DFT results

Task: estimate the r²SCAN result for ZrO2 in P4/n.
Answer: effective hole mass parallel to the ab plane 1.8 m0 and hole eff. mass (c direction) 5.8 m0

Q: What does rVV10 give for BaOCl in C2/m?
A: The volume is 24.0 Å^3/atom.

Task: estimate the GGA-PBEsol result for VPt3Zn2 in P4/mmm.
Answer: formation enthalpy -0.58 eV per atom

Task: estimate the r²SCAN with spin–orbit coupling result for electrons in Cs2PdI2Cl4 in I4/mmm (remark: The undoped crystal's own electrons and holes change the coefficient by 10 μV/K or more up to 10¹⁹ per cm³ at 900 K, and the second set's often at heavier doping and lower temperature too. Those values hang on the gap, and on giving electrons and holes the same relaxation time. r2SCAN usually makes a gap too narrow. HSE06 gives these bands a gap of 1.30 eV).
Answer: Seebeck coefficient S at T = 600 K and doping concentration 1e+18 cm⁻³ -580 uV/K, Seebeck coefficient S at T = 600 K and doping concentration 1e+19 cm⁻³ -390 uV/K, Seebeck coefficient S at T = 600 K and doping concentration 1e+20 cm⁻³ -208 uV/K and Seebeck coefficient S at T = 600 K and doping concentration 1e+21 cm⁻³ -51 uV/K

Task: estimate the r²SCAN+U result for NaMnCrF6 in P321 (at 600 K).
Answer: lattice thermal conductivity κL 1.4 W/m·K, κL (isotopically pure) 1.4 W/m·K, phonon thermal conductivity for a grain size of 100 nm 1.3 W/m·K, lattice heat diffusivity 0.44 mm²/s, ρc_v 3.06 MJ/(m³ K) and specific-heat-weighted anharmonic phonon linewidth in percent of frequency 7.7

Task: estimate the r²SCAN result for stillwellite-type lanthanum borogermanate in P3_1.
Answer: La c-axis RMS displacement at 298 K 0.071 angstrom, La RMS displacement ⊥ c at 298 K 0.072 angstrom, Ge c-axis RMS displacement at 298 K 0.058 angstrom, Ge RMS displacement ⊥ c at 298 K 0.067 angstrom, B c-axis RMS displacement at 298 K 0.066 angstrom and B RMS displacement ⊥ c at 298 K 0.072 angstrom

Q: What does HSE06, with r²SCAN's spin-orbit correction give for ordered ZnSe0.875S0.125 in P-42m?
A: The calculated band gap Eg in the photovoltaic cell is 2.31 eV.

Q: What does r²SCAN give for MgMnCr4Se8 in F-43m?
A: The distance between the nearest manganese and selenium atoms is 2.52 angstrom, the distance between the nearest magnesium and selenium atoms is 2.54 angstrom and the distance between the nearest chromium and selenium atoms is 2.55 angstrom.